First-principles data

Crystal; Space group; Method; Unit cell volume (Z = 2) [Å³]
C8H20AlN3; P-1; r2SCAN+rVV10; 510.7